r²SCAN gives Sr2InRhO5 in Cmc21, #36 an average Bader charge of Sr of 1.59 e, an average Bader charge of In of 1.82 e, an average Bader charge of Rh of 1.22 e and an average Bader charge of O of -1.24 e.
r²SCAN predicts that Hf2RhPt in Pmc21, #26 has an absorption cross section per unit volume of a small sphere in water from 400 to 700 nm of 12 μm²/μm³ and an absorption cross section per unit volume of a small sphere in water from 700 to 1350 nm of 6.3 μm²/μm³.
r²SCAN predicts that HfZnIn in P-6m2, #187 has a principal component of the electric field gradient at the hafnium site of -30.5 ×10²¹ V/m², an EFG asymmetry parameter η at the Hf site of 0.00, an absolute value of the nuclear quadrupole coupling constant of hafnium of 2486 MHz, a highest-frequency Hf NQR line of 533 MHz, a principal component of the electric field gradient at the zinc site of 1.18 ×10²¹ V/m² and an EFG asymmetry parameter η at the Zn site of 0.00.
r²SCAN gives ordered CuIn0.5Al0.5SeS in C2, #5 (300 K) a cutoff frequency for 50% of the phonon heat transport of 31 1/cm and a cutoff frequency for 90% of the phonon heat transport of 55 1/cm.
r²SCAN gives Zn6S2TeSe3 in P1 (+1.5% uniaxial strain along [001], other dimensions held) a wavenumber of the lowest-lying optical phonon at the Brillouin zone centre (negative if imaginary) of 57.62 1/cm, an ε∞ (isotropic average) of 6.385 and an orientationally averaged refractive index in the long-wavelength limit of 2.527.
HSE06 predicts that MnPaAsO6 in P-31c, #163 has a maximum magnitude of the atomic-sphere moment μ(Mn) of 4.36 μ_B.
r²SCAN predicts that Sr3B6O11F2 in P21, #4 has an elastic constant C11 of 173 GPa, an elastic constant C12 of 43.7 GPa, an elastic constant C13 of 82.3 GPa, an elastic constant C22 of 219 GPa, an elastic constant C23 of 67.5 GPa and an elastic constant C33 of 96.7 GPa.
r²SCAN gives PrNi2Sb2 in I4/mmm, #139 an imaginary dielectric function ε2 (interband only) at 3 eV of 11 and an imaginary dielectric function ε2 (interband only) at 5 eV of 11.
HSE06 predicts that K3Cd2RhO6 in C2/m, #12 has a theoretical bandgap energy of 0.91 eV.
r²SCAN predicts that Y2Pd4Au3 in C2/m has an imaginary dielectric function ε2 (interband only) at 3 eV of 13 and an imaginary dielectric function ε2 (interband only) at 5 eV of 8.0.
HSE06 gives NaYGe2Br8 in P-1 a theoretical Eg^dir of 3.55 eV and a theoretical band gap including spin-orbit coupling of 3.53 eV.
r²SCAN predicts that Hf3Ni2Pt2As4 in Pm, #6 has a hafnium 5d density of states at the Fermi energy per eV per hafnium atom of 0.32, a nickel 3d density of states at the Fermi energy per eV per nickel atom of 0.36, a platinum 5d density of states at the Fermi energy per eV per platinum atom of 0.12, an arsenic 4s density of states at the Fermi energy per eV per arsenic atom of 0.012 and an arsenic 4p density of states at the Fermi energy per eV per arsenic atom of 0.11.